Simulation summary

compound  symmetry  functional  result
AlAgRuTi  I-4m2, no. 119  PET-OMat-S (machine-learned potential)  bulk modulus 155 GPa
KMnGa2As  P4/nmm  r²SCAN  largest atomic moment 4.07 μB; magnetisation 0.00 T; size of the spin polarisation at Fermi level 0.0 %; lead of parallel spins over the best other order -297 meV per magnetic atom